Computed values

C$_{30}$H$_{40}$CoN$_{6}$ [P$\bar{1}$] | r2SCAN+rVV10 | electrons per atom (filled shells, C 2p): 2.8 | band centre from the valence band top (filled shells, C 2p): -5.97 eV
BiZr$_{4}$As$_{2}$P [P$\bar{6}$m2] | DFT (r2SCAN) | electrons per atom (filled shells, As 4s): 1.5 | band centre from the Fermi level (filled shells, As 4s): -12.04 eV | electrons per atom (filled shells, As 4p): 3.7 | band centre from the Fermi level (filled shells, As 4p): -4.12 eV | electrons per atom (filled shells, P 3p): 3.9 | band centre from the Fermi level (filled shells, P 3p): -3.46 eV
Hf3Pt4Sb4 [I-42m] | DFT (r2SCAN) | electrons per atom (filled shells, Sb 5p): 3.6 | band centre from the valence band top (filled shells, Sb 5p): -3.30 eV
Sn$_{2}$In$_{3}$PtBa$_{3}$ [P$\bar{6}$2m] | DFT (r2SCAN) | electrons per atom (filled shells, In 5p): 2.2 | band centre from the Fermi level (filled shells, In 5p): -2.63 eV | electrons per atom (filled shells, Sn 5s): 1.6 | band centre from the Fermi level (filled shells, Sn 5s): -6.77 eV | electrons per atom (filled shells, Sn 5p): 3.4 | band centre from the Fermi level (filled shells, Sn 5p): -1.45 eV
YMO [P2$_{1}$/c] | r2SCAN+U | electrons per atom (filled shells, Y 4d): 1.2 | band centre from the valence band top (filled shells, Y 4d): -3.34 eV | electrons per atom (filled shells, Mn 3d): 4.9 | band centre from the valence band top (filled shells, Mn 3d): -3.32 eV | electrons per atom (filled shells, O 2p): 5.0 | band centre from the valence band top (filled shells, O 2p): -2.85 eV
AuCu$_{9}$Pt$_{2}$ [P4/mmm] | DFT (r2SCAN) | electrons per atom (filled shells, Pt 5d): 9.3 | band centre from the Fermi level (filled shells, Pt 5d): -3.19 eV | electrons per atom (filled shells, Cu 3d): 9.8 | band centre from the Fermi level (filled shells, Cu 3d): -2.54 eV | electrons per atom (filled shells, Au 5d): 9.7 | band centre from the Fermi level (filled shells, Au 5d): -5.15 eV
FeDyGe$_{2}$ [P2$_{1}$/m] | DFT (r2SCAN) | electrons per atom (filled shells, Dy 5d): 2.2 | band centre from the Fermi level (filled shells, Dy 5d): -2.72 eV | electrons per atom (filled shells, Fe 3d): 7.0 | band centre from the Fermi level (filled shells, Fe 3d): -2.12 eV | electrons per atom (filled shells, Ge 4s): 1.4 | band centre from the Fermi level (filled shells, Ge 4s): -9.19 eV
Sn2(SO4)F2·H2O [P21/c] | r2SCAN+rVV10 | electrons per atom (filled shells, S 3p): 1.2 | band centre from the valence band top (filled shells, S 3p): -7.04 eV | electrons per atom (filled shells, O 2p): 4.9 | band centre from the valence band top (filled shells, O 2p): -4.16 eV | electrons per atom (filled shells, F 2p): 5.6 | band centre from the valence band top (filled shells, F 2p): -4.32 eV
NiTi$_{6}$Sb$_{2}$ [P$\bar{6}$2m] | DFT (r2SCAN) | electrons per atom (filled shells, Ti 3d): 3.0 | band centre from the Fermi level (filled shells, Ti 3d): -1.52 eV | electrons per atom (filled shells, Ni 3d): 8.7 | band centre from the Fermi level (filled shells, Ni 3d): -2.85 eV | electrons per atom (filled shells, Sb 5s): 1.5 | band centre from the Fermi level (filled shells, Sb 5s): -10.51 eV
Cu$_{10}$ZrLa [Pmmm] | DFT (r2SCAN) | electrons per atom (filled shells, La 5d): 2.5 | band centre from the Fermi level (filled shells, La 5d): -2.83 eV | electrons per atom (filled shells, La 4f): 0.2 | band centre from the Fermi level (filled shells, La 4f): -2.45 eV | electrons per atom (filled shells, Zr 4d): 3.1 | band centre from the Fermi level (filled shells, Zr 4d): -2.36 eV
ThLi$_{2}$K$_{2}$Te$_{4}$ [C2/m] | r2SCAN+rVV10 | electrons per atom (filled shells, K 3p): 6.0 | band centre from the valence band top (filled shells, K 3p): -13.63 eV | electrons per atom (filled shells, Th 6d): 2.4 | electrons per atom (filled shells, Th 5f): 0.6 | band centre from the valence band top (filled shells, Th 5f): -0.75 eV | electrons per atom (filled shells, Te 5s): 1.7
MgTiCo2 [Fm-3m] | DFT (r2SCAN) | electrons per atom (filled shells, Ti 3d): 3.1 | band centre from the Fermi level (filled shells, Ti 3d): -1.77 eV | electrons per atom (filled shells, Co 3d): 8.0 | band centre from the Fermi level (filled shells, Co 3d): -1.72 eV
Rh$_{5}$GaS$_{8}$ [F$\bar{4}$3m] | DFT (r2SCAN) | electrons per atom (filled shells, Ga 4s): 1.0 | band centre from the Fermi level (filled shells, Ga 4s): -8.36 eV | electrons per atom (filled shells, Ga 4p): 1.7 | electrons per atom (filled shells, Rh 4d): 7.9 | band centre from the Fermi level (filled shells, Rh 4d): -2.96 eV | electrons per atom (filled shells, S 3p): 4.4
Pt$_{4}$Ni$_{7}$ [P$\bar{1}$] | DFT (r2SCAN) | electrons per atom (filled shells, Ni 3d): 8.8 | band centre from the Fermi level (filled shells, Ni 3d): -2.15 eV | electrons per atom (filled shells, Pt 5d): 9.0 | band centre from the Fermi level (filled shells, Pt 5d): -3.94 eV
AlRuMo$_{2}$ [Immm] | DFT (r2SCAN) | electrons per atom (filled shells, Mo 4d): 5.2 | band centre from the Fermi level (filled shells, Mo 4d): -3.01 eV | electrons per atom (filled shells, Ru 4d): 7.4 | band centre from the Fermi level (filled shells, Ru 4d): -3.00 eV | electrons per atom (filled shells, Al 3p): 2.2 | band centre from the Fermi level (filled shells, Al 3p): -3.65 eV
PdCu2Au2Zn2 [C2/m] | DFT (r2SCAN) | electrons per atom (filled shells, Pd 4d): 9.6 | band centre from the Fermi level (filled shells, Pd 4d): -3.10 eV | electrons per atom (filled shells, Cu 3d): 9.8 | band centre from the Fermi level (filled shells, Cu 3d): -2.69 eV | electrons per atom (filled shells, Au 5d): 9.8 | band centre from the Fermi level (filled shells, Au 5d): -4.88 eV
ReTl$_{2}$Cl$_{5}$F [I4mm] | r2SCAN+rVV10 | electrons per atom (filled shells, Cl 3p): 5.3 | band centre from the valence band top (filled shells, Cl 3p): -3.18 eV | electrons per atom (filled shells, F 2p): 5.5 | band centre from the valence band top (filled shells, F 2p): -4.53 eV
CoTa$_{2}$P [P2$_{1}$/m] | DFT (r2SCAN) | electrons per atom (filled shells, Ta 5d): 4.1 | band centre from the Fermi level (filled shells, Ta 5d): -2.98 eV | electrons per atom (filled shells, Co 3d): 7.9 | band centre from the Fermi level (filled shells, Co 3d): -2.32 eV | electrons per atom (filled shells, P 3p): 3.7 | band centre from the Fermi level (filled shells, P 3p): -5.56 eV
Ga$_{5}$Ge [Cmmm] | DFT (r2SCAN) | electrons per atom (filled shells, Ge 4p): 2.4 | band centre from the Fermi level (filled shells, Ge 4p): -3.77 eV
UCu$_{2}$Na$_{2}$Te$_{4}$ [C2/m] | r2SCAN+rVV10 | electrons per atom (filled shells, Cu 3d): 9.8 | band centre from the Fermi level (filled shells, Cu 3d): -2.71 eV | electrons per atom (filled shells, U 6d): 2.6 | electrons per atom (filled shells, U 5f): 3.0 | band centre from the Fermi level (filled shells, U 5f): -1.07 eV | electrons per atom (filled shells, Te 5s): 1.7
Na$_{3}$K$_{2}$CsBr$_{6}$ [C2/m] | r2SCAN+rVV10 | electrons per atom (filled shells, Cs 5p): 6.0 | band centre from the valence band top (filled shells, Cs 5p): -6.40 eV | electrons per atom (filled shells, K 3p): 6.0 | band centre from the valence band top (filled shells, K 3p): -11.77 eV | electrons per atom (filled shells, Br 4p): 5.8 | band centre from the valence band top (filled shells, Br 4p): -0.70 eV
AgLiCl$_{4}$ [C2/c] | r2SCAN+rVV10 | electrons per atom (filled shells, Ag 4d): 9.3 | band centre from the valence band top (filled shells, Ag 4d): -3.93 eV | electrons per atom (filled shells, Cl 3p): 5.4 | band centre from the valence band top (filled shells, Cl 3p): -1.60 eV
TiAg$_{2}$CaF$_{8}$ [P2/m] | DFT (r2SCAN) | electrons per atom (filled shells, Ag 4d): 9.9 | band centre from the valence band top (filled shells, Ag 4d): -0.97 eV | electrons per atom (filled shells, Ti 3d): 1.7 | band centre from the valence band top (filled shells, Ti 3d): -6.00 eV | electrons per atom (filled shells, F 2p): 5.6 | band centre from the valence band top (filled shells, F 2p): -4.47 eV
PaOBrCl [R3m] | r2SCAN+rVV10 | electrons per atom (filled shells, Br 4p): 5.2 | band centre from the Fermi level (filled shells, Br 4p): -4.06 eV | electrons per atom (filled shells, Cl 3p): 5.3 | band centre from the Fermi level (filled shells, Cl 3p): -4.72 eV
Cr$_{6}$V$_{5}$Ta [Cmmm] | DFT (r2SCAN) | electrons per atom (filled shells, Ta 5d): 4.1 | band centre from the Fermi level (filled shells, Ta 5d): -2.33 eV | electrons per atom (filled shells, V 3d): 3.9 | band centre from the Fermi level (filled shells, V 3d): -1.54 eV | electrons per atom (filled shells, Cr 3d): 5.2 | band centre from the Fermi level (filled shells, Cr 3d): -1.63 eV
Ti$_{4}$RhS$_{8}$ [C2/m] | DFT (r2SCAN) | electrons per atom (filled shells, Rh 4d): 7.9 | band centre from the Fermi level (filled shells, Rh 4d): -3.09 eV | electrons per atom (filled shells, Ti 3d): 2.7 | band centre from the Fermi level (filled shells, Ti 3d): -3.36 eV | electrons per atom (filled shells, S 3p): 4.5 | band centre from the Fermi level (filled shells, S 3p): -3.91 eV
CaB$_{2}$C$_{2}$ [I4/mcm] | DFT (r2SCAN) | electrons per atom (filled shells, B 2p): 2.3 | electrons per atom (filled shells, C 2p): 3.6 | band centre from the valence band top (filled shells, C 2p): -3.51 eV
Ti6VBi2 [P-62m] | DFT (r2SCAN) | electrons per atom (filled shells, Ti 3d): 3.0 | band centre from the Fermi level (filled shells, Ti 3d): -1.39 eV | electrons per atom (filled shells, V 3d): 4.1 | band centre from the Fermi level (filled shells, V 3d): -1.58 eV | electrons per atom (filled shells, Bi 6s): 1.6 | band centre from the Fermi level (filled shells, Bi 6s): -11.92 eV
PdAg$_{2}$Cl$_{2}$F$_{2}$ [Cmce] | DFT (r2SCAN) | electrons per atom (filled shells, Ag 4d): 9.9 | band centre from the valence band top (filled shells, Ag 4d): -1.98 eV | electrons per atom (filled shells, Pd 4d): 8.6 | band centre from the valence band top (filled shells, Pd 4d): -2.33 eV | electrons per atom (filled shells, Cl 3p): 5.4 | band centre from the valence band top (filled shells, Cl 3p): -3.78 eV
YMgNi2In4 [Amm2] | DFT (r2SCAN) | electrons per atom (filled shells, In 5p): 2.4 | band centre from the Fermi level (filled shells, In 5p): -3.11 eV
TiScGe [P4/nmm] | DFT (r2SCAN) | electrons per atom (filled shells, Sc 3d): 1.8 | band centre from the Fermi level (filled shells, Sc 3d): -1.77 eV | electrons per atom (filled shells, Ti 3d): 2.9 | band centre from the Fermi level (filled shells, Ti 3d): -1.49 eV | electrons per atom (filled shells, Ge 4s): 1.4 | band centre from the Fermi level (filled shells, Ge 4s): -8.85 eV
LiAg3Ru2O6 [C2/m] | DFT (r2SCAN) | electrons per atom (filled shells, Ag 4d): 9.7 | band centre from the Fermi level (filled shells, Ag 4d): -4.24 eV | electrons per atom (filled shells, Ru 4d): 5.9 | band centre from the Fermi level (filled shells, Ru 4d): -4.03 eV | electrons per atom (filled shells, O 2p): 4.9 | band centre from the Fermi level (filled shells, O 2p): -4.84 eV